DFT results

Task: estimate the vdW-DF2 result for Mg5CdTeS2Se3 (Pmm2, No. 25).
Answer: enthalpy of mixing ΔH_mix from the Pmm2 end members Mg5CdS3Se3 and Mg5CdTe3Se3 23.41 meV/atom